| formula | space group | case | theory | result | measured |
|---|---|---|---|---|---|
| LaBiTe | No. 129 | - | r2SCANh | cell volume per atom 32.8 Å^3/atom | - |
| InGeTaS5 | P-1 | (102) surface, ending in GeS2 over S, from the bulk band edges | HSE06 | E_vac − E_VBM 6.26 eV | - |
| CaCuP2O7 | No. 14 | - | r2SCAN | one-dimensional r.m.s. amplitude of vibration of calcium atoms at 298 K 0.093 Å; one-dimensional r.m.s. amplitude of vibration of copper atoms at 298 K 0.081 Å; one-dimensional r.m.s. amplitude of vibration of phosphorus atoms at 298 K 0.071 Å; one-dimensional r.m.s. amplitude of vibration of oxygen atoms at 298 K 0.092 Å | - |
| Pr4Si3S12 | R3c | - | r2SCAN | shear modulus 20.4 GPa; Young's modulus 54.9 GPa; Poisson coefficient 0.34; calculated density 3.98 g/cm3; hydrostatic bulk modulus 58.6 GPa; universal anisotropy 0.88 | density 4.21 g/cm³ (rhombohedral, calculated from X-ray cell) |
| Cs5Au4At | No. 87 | - | r2SCAN | energy above the hull (EAH) 63 meV atom⁻¹; calculated density 5.37 g/cm3; formation enthalpy with spin-orbit coupling -0.476 eV per atom | - |
| Rb2MgBrCl3 | No. 71 | - | r2SCAN+rVV10 | magnitude of e²qQ/h at the Mg site 2.82 MHz; highest Mg NQR frequency 0.776 MHz; electric field gradient V_zz at Br 15.1 ×10²¹ V/m²; η of the EFG at Br 0.09; magnitude of e²qQ/h at the Br site 112 MHz; highest Br NQR frequency 56.3 MHz | - |
| K2CeSi3O9 | No. 176 | - | r2SCAN shifted to the HSE06 gap | photon energy at which the direct absorption coefficient reaches 1 μm⁻¹ 4.29 eV; theoretical absorption threshold measured from the band-gap energy 0.22 eV; photon energy at which the direct absorption coefficient reaches 10 μm⁻¹ 4.40 eV; direct absorption coefficient at 589 nm 0.00 per μm; ideal PCE at 0.5 μm absorber thickness (direct transitions only) 0.0 % | - |
| La4IrSn3 | Pmm2 | - | r2SCAN | unscreened Drude plasma energy 2.31 eV; lowest unscreened intraband plasma energy over electric-field directions 1.97 eV; lowest plasmon energy 12.29 eV; solar absorptance of an opaque sample 50 %; luminous transmittance T_lum for a 10 nm thin film 30 %; hyperbolic bandwidth 0.00 eV | - |
| HfZr2STe5 | Cm | - | r2SCAN+D3(BJ) | a-axis length 15.03 Å; cell parameter along the b axis 3.909 Å; lattice parameter c 9.588 Å; calculated density 6.391 g/cm3; mean nearest-neighbour (NN) spacing 2.769 Å; β (conventional cell) 107.9 deg | - |
| Hg2TlF | Pmmn | - | r2SCAN+rVV10 | average electron effective mass 0.30 m_0 | - |
| Ba3SrPd4Te4 | C2 | - | r2SCAN | shortest center-to-vertex distance in the Te coordination polyhedron 2.684 Å; first-shell Te bond distance (max.) 2.730 Å | - |
| CaAg2V4O12 | No. 125 | - | r2SCAN shifted to the HSE06 gap | zero-frequency electronic refractive index 2.18; ε_inf 4.76; n at 589 nm 2.32; optical anisotropy Δn in the long-wavelength limit 0.105; Δn(589 nm) 0.140; Abbe number 9.1 | - |
| C13H12N2O2 | No. 4 | - | r2SCAN+rVV10 | 2p orbital population per C atom (occupied states) 2.8; band center ε_2p − E_VBM of occupied C states -5.03 eV; 1s orbital population per H atom (occupied states) 0.7; band center ε_1s − E_VBM of occupied H states -6.08 eV; 2p orbital population per O atom (occupied states) 4.4; band center ε_2p − E_VBM of occupied O states -4.29 eV | - |
| CaLaFeCrO6 | Pc | - | r2SCAN+U | 5d orbital population per La atom (occupied states) 1.2; band center ε_5d − E_VBM of occupied La states -3.22 eV; 4f orbital population per La atom (occupied states) 0.2; band center ε_4f − E_VBM of occupied La states -2.18 eV; 3d orbital population per Fe atom (occupied states) 5.6; band center ε_3d − E_VBM of occupied Fe states -5.82 eV | - |
| Ba3ZnIrO6 | No. 15 | - | r2SCAN | net magnetization 0.09 μB per atom | - |
| CaYSeS | No. 123 | 3 + 3 superlattice | r2SCAN | calculated density 4.292 g/cm3; mean nearest-neighbour (NN) spacing 2.806 Å; a-axis length 4.035 Å; lattice parameter c 17.11 Å; Se–neighbour distance averaged over the 6 closest atoms 2.875 Å; S–neighbour distance averaged over the 6 closest atoms 2.831 Å | - |
| Na2CoGeO4 | No. 31 | at 600 K | r2SCAN+U | median phonon group velocity (heat-carrying modes, κ_max direction) 2.6 km/s; median lifetime of the phonons responsible for heat conduction along the easiest heat-flow direction 5.4 ps | - |
| Ba2AgAu2 | No. 12 | - | r2SCAN | DOS(E_F) (with SOC) 0.51 per eV per atom | - |
| KZn(CO3)F | No. 188 | - | r2SCAN | average partial charge on potassium by Bader partitioning 0.89 e; average partial charge on zinc by Bader partitioning 1.43 e; average partial charge on carbon by Bader partitioning 2.37 e; average partial charge on oxygen by Bader partitioning -1.29 e; average partial charge on fluorine by Bader partitioning -0.82 e | - |
| Ba2ZnTeO6(10-11) | No. 166 | terminated by a half layer of Te over ZnO2, from the bulk band edges | r2SCAN | CBM depth below vacuum 2.73 eV | - |
| Ti8Al4CN3 | No. 164 | -3% uniaxial strain along [1-100] | r2SCAN | mean density of states in a window of roughly ±0.4 eV centred on E_F 0.416 states/eV per atom; ΔE vs. the undeformed cell 11.76 meV atom⁻¹; σ_uniaxial (tensile > 0) -9.703 GPa | - |
| MgYAlPb2 | No. 156 | - | HISS | theoretical band gap 0.00 eV | - |
| plumbic chloride | No. 121 | at 3 GPa | rVV10 | lowest optical phonon frequency at Γ (imaginary shown as negative) 55.80 cm^-1 | - |
| 4Hb-tantalum(IV) sulfide(0001) | - | - | r2SCAN | H adsorption energy (r2SCAN) 0.04 eV | - |